Simulation summary

monoclinic zinc orthotitanate [No. 12] by DFT-r2SCAN => conventional cell volume 157.6 Å³, number of atoms in the cell 14, volume per atom 11.26 Å³
triclinic Ba₃CaW₂O₆F₈ [No. 1] by DFT-PBEsol => volume of the conventional unit cell 294.4 Å³, number of atoms in the cell 20
rhombohedral Ta₃Sb₂ [No. 166] by OFR2 => conventional cell volume (hexagonal axes) 626.1 Å³, number of atoms in the cell 30, volume per atom 20.87 Å³
orthorhombic Cs₂AuBi [No. 63] by r²SCAN+rVV10 => unit-cell volume (Z = 4) 679.0 Å³
tetragonal Pd₂PtGe [No. 123] by DFT-r2SCAN => volume of the conventional unit cell (4 atoms) 59.56 Å³
triclinic Tl₂SiS₃ [No. 2] by r²SCAN+rVV10 => unit cell volume (Z = 2) 310.3 Å³
tetragonal RbMg₄Bi₃ [No. 123] by DFT (LDA) => volume of the conventional unit cell (Z = 1) 244.9 Å³, volume per atom 30.61 Å³
tetragonal Sc₃RhNi₂ [No. 123] by DFT-PBEsol => volume of the conventional unit cell (6 atoms) 93.38 Å³